monoclinic Cd1 Mg1 S2 (No. 8), electrons in the conduction band by HSE06 with spin–orbit coupling => (PF/τ)_max (300 K) 2.0 ×10¹⁰ W/(m K² s), (PF/τ)_max (600 K) 5.4 ×10¹⁰ W/(m K² s), (PF/τ)_max (900 K) 9.7 ×10¹⁰ W/(m K² s)
cubic Al1 F6 Na1 Tl2 (No. 225) by DFT (r2SCAN) => theoretical band-gap energy 4.91 eV
monoclinic Ce1 Li2 Se4 Y1 (No. 10) by DFT (r2SCAN) => electron effective mass m_e* at 4° from c 0.60 m_0, electron effective mass along b 0.68 m_0, conduction-band effective mass 4° off the bc-plane normal 0.69 m_0
orthorhombic Au2 O3 (No. 43), O monovacancy, site 8a at 0 0 0.06 by r2SCAN with HSE06 band edges => zero-phonon line for hole capture in charge state -1 1.95 eV, relaxation energy E_rel (hole capture, initial charge -1) 0.08 eV, emission maximum assuming radiative hole capture by a center of charge -1 1.87 eV, emission linewidth at 300 K for hole capture by the -1 charge state 0.15 eV
triclinic B6 Ba3 O16 Si2 (No. 2) by DFT (r2SCAN) => clamped-ion dielectric permittivity ε(∞) 2.90, ε_0 − ε_∞ 5.31, refractive index 1.70, n_max − n_min 0.038, optical reflectivity at photon energies below E_g 0.067, clamped-ion polarisability 28.7 Å³ per formula unit
α-Si3N4 by DFT (r2SCAN) => Fröhlich α (electrons) 1.15, electron polaron stabilization energy 140 meV, electron polaron effective mass 1.0 m_0, mean energy of the longitudinal polar phonons 120 meV
hexagonal GaN(11-20) covered by cubic MgAl2O4(111) by r2SCAN+rVV10 with HSE06 band edges => barrier height for holes going from the film to the substrate -0.752 eV, barrier height for electrons going from the substrate to the film 3.32 eV
amorphous Si91B9 at 2.336 g/cm³ by r2SCAN+rVV10 (remark: a learned potential made the glass) => harmonic lattice specific heat C_V at 100 K 0.299 kJ/(kg K), harmonic lattice specific heat C_V at 150 K 0.472 kJ/(kg K), harmonic lattice specific heat C_V at 200 K 0.600 kJ/(kg K), harmonic lattice specific heat C_V at 250 K 0.688 kJ/(kg K), harmonic lattice specific heat C_V at 300 K 0.748 kJ/(kg K), harmonic lattice specific heat C_V at 400 K 0.821 kJ/(kg K)
orthorhombic Ca3 S1 Se2 (No. 71), at 300 K by r2SCAN+rVV10 => force from third-order IFCs as % of that from second-order IFCs at classical thermal displacements 17, percent of heat-carrying phonon scattering due to four-phonon processes 9, tunnelling contribution as a percentage of thermal conductivity 1
monoclinic C10H8CdCl2I2N2 (No. 14) by r2SCAN+rVV10 => ΔE_hull 305 meV/atom, atomization energy per atom 4.61 eV per atom, D_calc 2.66 g/cc, formation energy with SOC -0.117 eV per atom
tetragonal Rh2 Si2 Y1 (No. 139) by DFT (r2SCAN) => λ 0.34, Σλ_ν/λ for the three lowest phonon branches (ν = 1–3) 25 %, critical temperature for superconductivity 0.00 K, T_c^aniso 0.12 K, Sommerfeld constant γ including the electron-phonon factor (1 + λ) 7.3 mJ/(K² mol of formula units), spin-summed density of states at the Fermi energy 0.46 per eV per atom
triclinic Cr2 O7 Ti2 (No. 2) by r2SCAN+U => slope of wavenumber versus pressure for the highest mode at the Brillouin zone centre 3.99 cm⁻¹ per GPa, mode Grüneisen parameter of the highest-frequency zone-center phonon 1.01, dω/dP of the highest Raman-active mode 3.99 cm⁻¹ per GPa, minimum Grüneisen parameter of zone-center modes above 50 cm⁻¹ -0.03, hydrostatic bulk modulus 199 GPa, highest zone-centre vibrational wavenumber excluding the longitudinal-optical (LO) shift 785 1/cm